Calculated properties

Within DFT (r2SCAN), Ge2SeTe in R-3m, #166 is found to have an E_form of -0.06 eV/atom.